DFT results

formula, symmetry, functional, stiffness coefficient c11 [GPa], stiffness coefficient c12 [GPa], stiffness coefficient c13 [GPa], stiffness coefficient c33 [GPa], stiffness coefficient c44 [GPa], stiffness coefficient c14 [GPa]
rhombohedral PtSe2, R-3m, r²SCAN+rVV10, 156, 55.7, 23.2, 28.3, 11.8, 2.6